At the r2SCAN meta-GGA level, PtPdY<sub>2</sub> (space group P2<sub>1</sub>/m, monoclinic) shows a unscreened plasma energy of free electrons of 3.80 eV, a least unscreened plasma energy over polarisations of 3.14 eV, a lowest plasmon of 11.59 eV, a plasmonic quality −ε1/ε2 at 633 nm of 0.01, a sunlight absorbed by an opaque piece of 44 % and a daylight through a 10 nm film of 33 %.
At the r2SCAN meta-GGA level, CoMnSi<sub>2</sub> (space group P4/mmm, tetragonal) shows a unscreened plasma energy of free electrons of 4.14 eV, a least unscreened plasma energy over polarisations of 3.96 eV, a lowest plasmon of 23.94 eV, a sunlight absorbed by an opaque piece of 51 %, a daylight through a 10 nm film of 30 % and a width of hyperbolic range of 0.00 eV.
According to r2SCAN meta-GGA, MnCs<sub>3</sub>H<sub>6</sub> (space group Fm-3m, cubic) has a unscreened plasma energy of free electrons of 1.79 eV, a lowest plasmon of 1.20 eV, a width of clear window above plasmon of 2.35 eV, a sunlight absorbed by an opaque piece of 77 %, a daylight through a 10 nm film of 95 % and a mean interband ε2 from 800 to 2500 nm of 1.6.
According to r2SCAN meta-GGA, IrRuY<sub>4</sub> (space group P2<sub>1</sub>/c, monoclinic) has a unscreened plasma energy of free electrons of 2.37 eV, a lowest plasmon of 12.76 eV, a sunlight absorbed by an opaque piece of 46 %, a daylight through a 10 nm film of 27 %, a width of hyperbolic range of 0.00 eV and a mean interband ε2 from 800 to 2500 nm of 34.
According to r2SCAN meta-GGA, La2Rh4GeSi3 (space group P-4m2) has a unscreened plasma energy of free electrons of 4.10 eV, a least unscreened plasma energy over polarisations of 2.02 eV, a lowest plasmon of 15.99 eV, a plasmonic quality −ε1/ε2 at 633 nm of 0.26, a sunlight absorbed by an opaque piece of 42 % and a daylight through a 10 nm film of 37 %.
According to r2SCAN meta-GGA, Al<sub>2</sub>Co (space group Fd-3m, cubic) has a unscreened plasma energy of free electrons of 3.58 eV, a sunlight absorbed by an opaque piece of 47 %, a daylight through a 10 nm film of 26 % and a mean interband ε2 from 800 to 2500 nm of 22.
At the r2SCAN meta-GGA level, GaIn<sub>4</sub>Mg<sub>3</sub> (space group C2/m, monoclinic) shows a unscreened plasma energy of free electrons of 7.39 eV, a least unscreened plasma energy over polarisations of 6.85 eV, a lowest plasmon of 11.49 eV, a plasmonic quality −ε1/ε2 at 633 nm of 1.4, a sunlight absorbed by an opaque piece of 16 % and a daylight through a 10 nm film of 14 %.
According to r2SCAN meta-GGA, Sn<sub>3</sub>Mg<sub>4</sub>Ca (space group P4/mmm, tetragonal) has a unscreened plasma energy of free electrons of 1.91 eV, a least unscreened plasma energy over polarisations of 1.68 eV, a lowest plasmon of 12.20 eV, a sunlight absorbed by an opaque piece of 52 %, a daylight through a 10 nm film of 15 % and a width of hyperbolic range of 0.00 eV.